Fr$_2$LiScBr$_2$Cl$_4$ in I4/mmm, #139
functional: GGA-PBEsol
single-crystal elastic constant C13: 15.52 GPa
single-crystal elastic constant C33: 38.86 GPa
single-crystal elastic constant C44: 13.71 GPa
Poisson's ratio (Hill): 0.288
polycrystalline longitudinal sound velocity: 2.811 km/s
transverse acoustic velocity v$_T$ in polycrystalline form: 1.535 km/s

Cd3Mg3S2Se4 in P3m1
functional: GGA-PBEsol
single-crystal elastic constant C13: 38.19 GPa
single-crystal elastic constant C33: 78.57 GPa
single-crystal elastic constant C44: 13.60 GPa
Poisson's ratio (Hill): 0.366
polycrystalline longitudinal sound velocity: 4.150 km/s
transverse acoustic velocity v$_T$ in polycrystalline form: 1.908 km/s

Al$_3$As$_2$Sb in P3m1, #156
functional: DFT-LDA
single-crystal elastic constant C13: 36.38 GPa
single-crystal elastic constant C33: 133.4 GPa
single-crystal elastic constant C44: 32.00 GPa
Poisson's ratio (Hill): 0.271
empirically estimated Vickers hardness: 5.524 GPa
polycrystalline longitudinal sound velocity: 5.386 km/s

La2FeIr4Si3 in P-4m2
functional: r2SCAN meta-GGA
remark: not the ground state
single-crystal elastic constant C13: 129.4 GPa
single-crystal elastic constant C33: 246.9 GPa
single-crystal elastic constant C44: 75.21 GPa
largest local spin magnetic moment μ$_{spin}$: 2.960 μB
Poisson's ratio (Hill): 0.321
polycrystalline longitudinal sound velocity: 4.873 km/s

Ag3TeF in R3
functional: GGA-PBEsol
single-crystal elastic constant C13: 32.37 GPa
single-crystal elastic constant C33: 35.61 GPa
single-crystal elastic constant C44: 13.55 GPa
Poisson's ratio (Hill): 0.373
polycrystalline longitudinal sound velocity: 2.803 km/s
transverse acoustic velocity v$_T$ in polycrystalline form: 1.261 km/s

TiGe$_2$O$_6$ in P-31m, #162
functional: r2SCAN meta-GGA
single-crystal elastic constant C13: 155.1 GPa
single-crystal elastic constant C33: 345.9 GPa
single-crystal elastic constant C44: 175.1 GPa
Poisson's ratio (Hill): 0.252
polycrystalline longitudinal sound velocity: 8.918 km/s
transverse acoustic velocity v$_T$ in polycrystalline form: 5.138 km/s

KAlBiH in P3m1
functional: GGA-PBEsol
single-crystal elastic constant C13: 10.85 GPa
single-crystal elastic constant C33: 25.02 GPa
single-crystal elastic constant C44: 13.17 GPa
Poisson's ratio (Hill): 0.234
polycrystalline longitudinal sound velocity: 3.162 km/s
transverse acoustic velocity v$_T$ in polycrystalline form: 1.863 km/s

ZnGeSe$_2$ in R3m, #160
functional: rev-vdW-DF2
single-crystal elastic constant C13: 27.10 GPa
single-crystal elastic constant C33: 78.33 GPa
single-crystal elastic constant C44: 18.22 GPa
Poisson's ratio (Hill): 0.304

Li$_3$NbSeTe$_3$ in R3m, #160
functional: r2SCAN meta-GGA
single-crystal elastic constant C13: 7.23 GPa
single-crystal elastic constant C33: 12.96 GPa
single-crystal elastic constant C44: 7.72 GPa
Poisson's ratio (Hill): 0.275
polycrystalline longitudinal sound velocity: 2.099 km/s
transverse acoustic velocity v$_T$ in polycrystalline form: 1.169 km/s

MgSc$_2$Se$_4$ in R-3m, #166
functional: rVV10
single-crystal elastic constant C13: 25.53 GPa
single-crystal elastic constant C33: 37.54 GPa
single-crystal elastic constant C44: 5.75 GPa
Poisson's ratio (Hill): 0.380